tetragonal AlNaSi (P4/nmm, #129) by r2SCAN → cell volume V (6 atoms) 124.0 Å³
rhombohedral PbSeTeZn (R3m, #160) by PBEsol → unit-cell volume (hexagonal axes) 386.8 Å³, number of formula units Z 3, volume per atom 32.23 Å³
Sr2HfZrO6 (P4/mmm) by PET-MAD-S 1.6 (machine-learned potential) → cell volume V 140.8 Å³, number of atoms in the cell 10, volume per atom 14.08 Å³
trigonal Ge6Ni (P-3m1, #164) by r2SCAN → volume of the conventional unit cell (14 atoms) 270.6 Å³
hexagonal CuLu3Se7Si (P6_3, #173) by PBEsol → conventional cell volume (24 atoms) 514.8 Å³
monoclinic BiCdClO2 (P2_1/m, #11) by HSE06+D3 → volume of the conventional unit cell 182.2 Å³, number of atoms in the cell 10
hexagonal LiTaTe2 (P6_3/mmc, #194) by optB88-vdW → cell volume (8 atoms) 185.6 Å³
rhombohedral AgAu2Mg4Rh (R-3m, #166) by PBEsol → unit cell volume (hexagonal axes, Z = 3) 397.1 Å³, volume per atom 16.54 Å³
L10 PdZn by r2SCAN → unit cell volume (Z = 1) 27.84 Å³
tetragonal Cd2HfZn3 (P4/mmm, #123) by PET-OMAD-S (machine-learned potential) → volume of the conventional unit cell (6 atoms) 104.0 Å³
elpasolite BiBr6Cs2Na by MACE-MPA-0 (machine-learned potential) → conventional cell volume (Z = 4) 1577 Å³
cubic CaPtSi (P2_13, #198) by r2SCAN → volume of the unit cell 255.4 Å³, number of formula units Z 4, volume per atom 21.28 Å³